Calculated properties

trigonal Cd<sub>5</sub>BeS<sub>5</sub>Te [P3m1]
functional: DFT (PBEsol)
conventional cell volume: 293.5 Å³
number of atoms in the cell: 12
volume per atom: 24.46 Å³

delta-Al3Ni2 [P-3m1]
functional: PET-OMat-S (machine-learned potential)
conventional cell volume: 69.02 Å³
number of formula units Z: 1

tetragonal K<sub>2</sub>OsCl<sub>5</sub>Br [I4mm]
functional: RPBE
conventional cell volume: 560.7 Å³
number of formula units Z: 2
volume per atom: 31.15 Å³

triclinic Hg<sub>2</sub>As<sub>2</sub>O<sub>7</sub> [P-1]
functional: r2SCAN meta-GGA
conventional cell volume: 313.9 Å³
number of formula units Z: 2

orthorhombic ordered Ca<sub>0.75</sub>Sr<sub>0.25</sub>O [Cmmm]
functional: DFT (PBEsol)
conventional cell volume (16 atoms): 231.3 Å³

monoclinic ordered BiSbS<sub>1.5</sub>Se<sub>1.5</sub> [Cm]
functional: rev-vdW-DF2
conventional cell volume (20 atoms): 531.7 Å³

tetragonal ZrTa<sub>2</sub>Fe<sub>3</sub> [P4/mmm]
functional: PET-OMat-S (machine-learned potential)
conventional cell volume (6 atoms): 89.42 Å³

tetragonal thallium monosulfide [I4/mcm]
functional: PET-OMat-S (machine-learned potential)
conventional cell volume: 443.5 Å³
number of formula units Z: 8

monoclinic KCo2TcS4 [Cm]
functional: r2SCAN+rVV10
conventional cell volume: 375.8 Å³
number of formula units Z: 2

hexagonal copper(II) sulphide [P6<sub>3</sub>mc]
functional: rev-vdW-DF2
conventional cell volume: 69.53 Å³
number of atoms in the cell: 4

rhombohedral cesium dibromoiodate(I) [R-3m]
functional: DFT (PBEsol)
conventional cell volume (hexagonal axes): 460.9 Å³
number of atoms in the cell: 12

monoclinic Y<sub>11</sub>AgTa<sub>4</sub>O<sub>28</sub> [P2]
functional: r2SCANh
conventional cell volume: 581.7 Å³
number of formula units Z: 1

monoclinic germanium(IV) oxide [C2/m]
functional: r2SCAN+rVV10
conventional cell volume: 174.3 Å³
number of atoms in the cell: 18

orthorhombic Ta<sub>3</sub>Ir<sub>5</sub> [Amm2]
functional: PET-MAD-S 1.6 (machine-learned potential)
conventional cell volume (Z = 2): 246.9 Å³

tetragonal V<sub>5</sub>Cr<sub>4</sub> [I4/mmm]
functional: MACE-MPA-0 (machine-learned potential)
conventional cell volume (18 atoms): 226.2 Å³

Nb2O5 [Pmmn]
functional: DFT (PBEsol)
conventional cell volume: 194.6 Å³
number of atoms in the cell: 14
volume per atom: 13.90 Å³